Simulation summary

HSE run on As₂CaCu₂Sr [#164] finished: unit cell volume = 127.8 Å³, number of formula units Z = 1
RPBE run on Ce₃Ga₃Ge₂O₁₀S₃ [#190] finished: unit-cell volume = 698.5 Å³, number of formula units Z = 2
GFN1-xTB (tight binding) run on Nb₂S₆W [#187] (remark: doubtful: it relaxed to a cell whose proportions differ from the given one's by over 8%) finished: unit cell volume (Z = 1) = 150.3 Å³
r²SCAN run on CuInSc [#194] finished: volume of the unit cell (6 atoms) = 112.1 Å³
r²SCAN run on Br₃CsK₂ [#71] finished: unit-cell volume (Z = 2) = 486.9 Å³, volume per atom = 40.57 Å³
r2SCAN+rVV10 run on orthorhombic germanium monosulfide [#62] finished: cell volume V = 168.6 Å³, number of formula units Z = 4, volume per atom = 21.08 Å³
PET-MAD-S 1.6+D3(BJ) (machine-learned potential) run on Ga4Te3S [P3m1] finished: volume of the unit cell = 223.6 Å³, number of formula units Z = 1
PET-MAD-S 1.6 (machine-learned potential) run on AgAsCu₂Te₄ [#121] finished: conventional cell volume = 450.4 Å³, number of formula units Z = 2
GGA-PBE run on Cu (copper) [#225] finished: cell volume V (4 atoms) = 47.98 Å³, volume per atom = 11.99 Å³
GGA-PBEsol run on Br₆K₂P₃RbTi₃ [#189] finished: unit cell volume = 421.5 Å³, number of atoms in the cell = 15
r2SCAN+D3(BJ)-ATM run on SiO2 [I-42d] finished: conventional cell volume (12 atoms) = 174.5 Å³, volume per atom = 14.54 Å³
r²SCAN run on AlBaNdO₄ [#19] finished: cell volume = 404.6 Å³, number of formula units Z = 4, volume per atom = 14.45 Å³
GGA-PBEsol run on AuCs₂HI₆ [#139] finished: unit cell volume = 773.3 Å³, number of formula units Z = 2
vdW-DF2 run on Ag₃BaLu₂ [#123] finished: cell volume V (6 atoms) = 163.8 Å³
PET-OMAD-S+D3(BJ) (machine-learned potential) run on MgTe (magnesium telluride) [#12] finished: cell volume = 239.2 Å³, number of formula units Z = 4
r²SCAN run on Fe₂O₃ (iron sesquioxide) [#163] finished: conventional cell volume (20 atoms) = 210.0 Å³